DFT results

When Ba5Se3STe (space group Imm2, no. 44) is calculated with GGA-PBEsol, the mixing energy relative to Ba5Se4Te and Ba5S4Te in the Immm structure is 4.515 meV atom⁻¹ and the orientationally averaged effective hole mass (harmonic average) is 0.489 m_0.